r2SCAN gives GeTiN$_2$O (I4mm) an E$_{form}$ of -1.20 eV per atom.
r²SCAN+rVV10 predicts that a neutral missing Al atom in ordered In$_{0.5}$Al$_{0.5}$Sb (I$\bar{4}$2d) (μ_Al at the Al-rich limit) has an unrelaxed formation energy E$_f$ of 3.31 eV.
r2SCAN predicts that ordered Y$_2$CTe$_{0.5}$S$_{0.5}$ (P$\bar{6}$m2) has a Re(ε) at 633 nm of 8.9 and an imaginary part of the relative permittivity at 633 nm of 6.1.
HSE06 gives In3GaN4 (Pmn21) a calculated smallest direct band-gap energy E$_g$,dir of 1.16 eV and a calculated E$_g$^SOC of 1.16 eV.
r²SCAN+SOC gives BaZnSiO$_4$ (Cm) a VB spin splitting of 0.00 meV and a SOC-induced conduction-band spin splitting of 0.00 meV.
rev-vdW-DF2 gives a neutral missing S atom (site 1 of 3) in Ba$_3$Nb$_2$S$_7$ (I4/mmm) (supercell size: 24 atoms) (remark: doubtful: the average over energy may be far from the value at the Fermi level itself, and can even change the other way) a DOS within ~0.4 eV of E$_F$ of 0.491 states/eV per atom.
r2SCAN gives SrCrSeO$_6$ (C2) a magnetization M of 0.00 μB per atom.
HSE06 predicts that F vacancy in YOF (P21/c) (remark: further charges may be stable) has a (+1/0) thermodynamic transition level above the valence band edge of 4.45 eV, a (+1/0) thermodynamic transition level below the conduction band edge of 2.21 eV, a (0/-1) thermodynamic transition level above the valence band edge of 5.44 eV and a (0/-1) thermodynamic transition level below the conduction band edge of 1.22 eV.